Calculated properties

double perovskite Ba2LuSbO6 was studied in PET-OMat-S (machine-learned potential), where its conventional cell volume (40 atoms) equals 598.6 Å³.
Within DFT-PBE, Hf3Zr2C5 (C2/m, #12) is found to have a conventional cell volume of 255.0 Å³ and a number of formula units Z of 2.
Within AM05+U, LiIr2 (Fd-3m, #227) is found to have a conventional cell volume (24 atoms) of 376.9 Å³.
Within DFT-r2SCAN, ThZnSbN (P4/nmm, #129) is found to have a conventional cell volume (8 atoms) of 169.4 Å³.